Simulation summary

[DFT-r2SCAN] Ta3GdO9 (C2/m): CBM effective mass = 0.82 m_0
[r²SCAN+rVV10] PuCdBa2S5 (Cmc21): CBM effective mass = 12.00 m_0
[r²SCAN+rVV10] C12H18N4Se2 (C2/c): CBM effective mass = 2.20 m_0
[HSE06+D3] GeCl3F3Si (C2/m), pressurized to 3 GPa: CBM effective mass = 0.73 m_0
[DFT-PBEsol] Ti2CaSrN4 (P4mm) (remark: doubtful): CBM effective mass = 0.22 m_0
[rev-vdW-DF2] BClBrI (P21/m): CBM effective mass = 1.91 m_0
[DFT-r2SCAN] Mg2HgZnSeTe3 (Amm2): CBM effective mass = 0.11 m_0
[DFT-PBEsol] CdTaNO2 (P4mm): CBM effective mass = 0.26 m_0
[DFT-r2SCAN] KAc2(IO6)(O2) (P2/m): CBM effective mass = 0.78 m_0
[DFT-r2SCAN] Pb2TiO9As2 (P21/c): CBM effective mass = 3.10 m_0
[TM] Ge2InGaBi2Se2 (P3m1), superlattice with 1/1 periodicity (remark: doubtful): CBM effective mass = 0.56 m_0
[DFT-r2SCAN] Hf3GeO8 (I-42m): CBM effective mass = 1.50 m_0
[HSE06 with spin-orbit coupling where it matters, over all directions] spinel Sc2ZnO4: CBM effective mass = 0.46 m_0
[optB88-vdW] GaNbO4 (F-43m): CBM effective mass = 2.75 m_0
[DFT-r2SCAN] YCmS3 (Cmcm): CBM effective mass = 0.62 m_0
[r²SCAN+rVV10] CdBaH2O2At2 (Cm): CBM effective mass = 0.31 m_0
[r²SCAN+rVV10] K2TcBr4Cl2 (C2/m): CBM effective mass = 3.00 m_0
[DFT-r2SCAN] HfSn3O8 (C222), fixed Sn3GeO8 cell: CBM effective mass = 0.36 m_0
[DFT-PBEsol] HgMgGe2P4 (I-4), +1.2% uniaxial deformation along [001]: CBM effective mass = 0.10 m_0
[r²SCAN+rVV10] C14H20N4S (P21): CBM effective mass = 9.60 m_0
[DFT-r2SCAN] wadeite-type TiRb2Si3O9: CBM effective mass = 5.10 m_0
[DFT-r2SCAN] Ir3CoK4S8 (R-3m): CBM effective mass = 0.86 m_0
[DFT-r2SCAN] NaInSe2 (R-3m): CBM effective mass = 0.37 m_0
[DFT-r2SCAN] Ta2TiYO8 (I-4): CBM effective mass = 3.22 m_0
[WC] YLaNa2Se4 (P2/m) (remark: doubtful): CBM effective mass = 0.51 m_0
[DFT-PBEsol] V2WO8 (Cmm2), -0.5% biaxial strain in the (001) plane: CBM effective mass = 0.73 m_0
[r²SCAN+U+rVV10] VAg2KCl6 (R3): CBM effective mass = 6.10 m_0
[r²SCAN+rVV10] C10H13NO4 (P-1): CBM effective mass = 5.30 m_0
[r²SCAN+rVV10] YCa3NP2 (Immm), fixed Ca3LaNP2 cell: CBM effective mass = 0.31 m_0
[r²SCAN+U+rVV10] Rb2MnBr4 (I4/mmm): CBM effective mass = 0.50 m_0
[DFT-PBEsol] NbNaK2O4 (I-4): CBM effective mass = 0.64 m_0
[r²SCAN+rVV10] K3CeY2Se6 (C2/m): CBM effective mass = 1.30 m_0